DFT results

trigonal HfTiCSe [P-3m1] by DFT-r2SCAN → interband ε2 averaged over 800–2500 nm 33
rhombohedral Sc4PdGa2Al [R-3m] by DFT-r2SCAN → interband ε2 averaged over 800–2500 nm 27